Simulation summary

- rhombohedral InGa₃Sb₃As in R3m: PBEsol conventional cell volume (hexagonal axes, 24 atoms) 683.7 Å³, volume per atom 28.49 Å³